Within r²SCAN, Dy₅B₂C₅ [P4/ncc] is found to have a unit cell volume (Z = 4) of 709.9 Å³ and a volume per atom of 14.79 Å³.
Within r2SCAN+rVV10, HfCd [P4/nmm] is found to have a unit cell volume (Z = 2) of 83.64 Å³.
Within PET-MAD-S 1.6 (machine-learned potential), SnGeSi8 [R3m] is found to have a volume of the conventional unit cell (hexagonal axes, 30 atoms) of 651.1 Å³.
InGaO3 [C2/m] was studied in rSCAN, where its volume of the conventional unit cell equals 230.8 Å³ and its number of formula units Z equals 4.
Sn₂GeSiO₈ [Pm] was studied in rigid-ion Morse (force field), where its unit cell volume (12 atoms) equals 124.5 Å³ and its volume per atom equals 10.37 Å³.
Within PET-OMAD-S+D3(BJ) (machine-learned potential), WMoSTe2Se [Pmn21] is found to have a unit-cell volume of 243.1 Å³ and a number of formula units Z of 2.
Within GGA-PBE, CdHgSSe [R3m] is found to have a volume of the unit cell (hexagonal axes) of 339.3 Å³ and a number of atoms in the cell of 12.
Nb₄Mo [I4/m] was studied in r²SCAN, where its cell volume V equals 174.7 Å³, its number of formula units Z equals 2 and its volume per atom equals 17.47 Å³.
Ba₄Al₆O₁₂Te [I4̄3m] was studied in r2SCAN+rVV10, where its volume of the conventional unit cell equals 880.0 Å³ and its number of atoms in the cell equals 46.
Within r²SCAN, Na₁₁Mn₈(PO₄)P₈ [C2] is found to have a unit cell volume (Z = 2) of 1163 Å³.
Within PET-OMat-S (machine-learned potential), CoAgSn₂ [P3̄m1] is found to have a unit cell volume of 81.26 Å³ and a number of formula units Z of 1.
Zr9In4C6 [P63/mmc] was studied in r²SCAN, where its unit-cell volume equals 654.0 Å³, its number of atoms in the cell equals 38 and its volume per atom equals 17.21 Å³.
Within r2SCAN+rVV10, Ag₃As₂ [P3] is found to have a cell volume V of 1535 Å³ and a number of atoms in the cell of 80.
Ta3Nb5 [P4/mmm] was studied in HSE12s+SOC, where its cell volume equals 143.2 Å³ and its number of formula units Z equals 1.
Within revPBE, FeNiO₂ [C2/m] is found to have a unit-cell volume of 78.26 Å³, a number of formula units Z of 2 and a volume per atom of 9.782 Å³.
Within r2SCAN+U, Sr₄Ni₂O₇ [C2/m] is found to have a conventional cell volume of 357.8 Å³ and a number of formula units Z of 2.
TaPt₂Si₃ [Pmc2₁] was studied in r²SCAN, where its unit cell volume equals 183.0 Å³ and its number of formula units Z equals 2.
Within r²SCAN, Mg₃Cu₂Zn [Cmmm] is found to have a conventional cell volume of 189.8 Å³, a number of atoms in the cell of 12 and a volume per atom of 15.82 Å³.
Within PBE+D3(BJ), ReSSe [P-6m2] is found to have a cell volume V of 107.7 Å³, a number of formula units Z of 2 and a volume per atom of 17.94 Å³.
Within r²SCAN, La₂NiGe₂ [C2/m] is found to have a unit-cell volume (Z = 4) of 459.2 Å³ and a volume per atom of 22.96 Å³.
Within PET-OMAD-S+D3(BJ) (machine-learned potential), K₃BiO₃ [P2₁3] is found to have a conventional cell volume (Z = 4) of 532.6 Å³.
Within PET-OMat-S (machine-learned potential), TiNbRu₄RhAl₃ [Amm2] is found to have a volume of the unit cell (20 atoms) of 287.8 Å³.
Within DFT-LDA, GaAlO₃ [R3̄c] is found to have a volume of the conventional unit cell (hexagonal axes) of 272.3 Å³ and a number of formula units Z of 6.
Ti₆C₅ [C2/m] was studied in GGA-PBEsol, where its conventional cell volume (22 atoms) equals 238.4 Å³ and its volume per atom equals 10.84 Å³.